First-principles data

Q: What does PBEsol give for EuNiSnGe2 (I4mm) (remark: another spin order may be lower)?
A: The magnetic moment per formula unit is 6.82 μB.

Q: What does r²SCAN give for Y3Au4Zn2 (Amm2)?
A: The magnetic moment per formula unit is 0.00 μB.

Task: estimate the r²SCAN+rVV10 result for CsLa5Te8 (C2/m).
Answer: magnetic moment per formula unit 0.00 μB

Q: What does r²SCAN+rVV10 give for Na2IBr (R-3m)?
A: The magnetic moment per formula unit is 0.00 μB.

Q: What does revTPSS give for Sr2ZrRuO6 (Pmna) (remark: another spin order may be lower)?
A: The magnetic moment per formula unit is 2.00 μB.

Task: estimate the r²SCAN result for PuPd2Si2 (I4/mmm).
Answer: magnetic moment per formula unit 0.00 μB

Q: What does HSE06 give for K4PtO2 (R-3m)?
A: The magnetic moment per formula unit is 0.00 μB.

Task: estimate the r²SCAN+rVV10 result for CuAu2TiSe4 (P-3).
Answer: magnetic moment per formula unit 0.21 μB

Q: What does PBEsol give for IrCo4Al2 (R3m) (remark: another spin order may be lower)?
A: The magnetic moment per formula unit is 5.03 μB.

Task: estimate the r²SCAN+rVV10 result for Lu6PtI10 (P-1).
Answer: magnetic moment per formula unit 0.00 μB

Q: What does PBEsol give for FeHfF6 (R-3m) (remark: another spin order may be lower)?
A: The magnetic moment per formula unit is 4.0 μB.

Task: estimate the r²SCAN-L result for ScCu2O4 (I41/a) (remark: other calculations of this phase find no net moment).
Answer: magnetic moment per formula unit 0.99 μB

Q: What does r²SCAN give for Cs2MoI3Br3 (P-3m1) (remark: another spin order may be lower)?
A: The magnetic moment per formula unit is 2.00 μB.

Task: estimate the r²SCAN result for Zr2FePdCu2In2 (P-4m2).
Answer: magnetic moment per formula unit 0.00 μB

Task: estimate the PBE+rVV10L result for RuVO3 (R3c) (remark: not the ground state).
Answer: magnetic moment per formula unit 0.00 μB

Task: estimate the r²SCAN result for K3Li4Ba4Zn4InF24 (P-43m).
Answer: magnetic moment per formula unit 0.00 μB

Q: What does r²SCAN give for KBS2 (R-3c)?
A: The magnetic moment per formula unit is 0.00 μB.

Task: estimate the r²SCAN result for TiCo2Ni (Cmmm) (remark: doubtful; another spin order may be lower).
Answer: magnetic moment per formula unit 1.83 μB

Q: What does r²SCAN+rVV10 give for PaGeSe3 (Pmc21)?
A: The magnetic moment per formula unit is 0.00 μB.

Q: What does HSE06 give for TiCu3 (Pm-3m)?
A: The magnetic moment per formula unit is 2.35 μB.

Q: What does TPSSh give for KGdS2 (R-3m) (remark: other calculations of this phase find no net moment)?
A: The magnetic moment per formula unit is 7.0 μB.

Q: What does r²SCAN+U give for Sr2LaCoMnO7 (Cm)?
A: The magnetic moment per formula unit is 5.00 μB.

Q: What does r²SCAN give for Pr3Ni4Ga2 (C2/m) (remark: 4f moments left out)?
A: The magnetic moment per formula unit is 0.00 μB.

Task: estimate the PBEsol result for CrPd4 (I4/m) (remark: not the ground state).
Answer: magnetic moment per formula unit 3.10 μB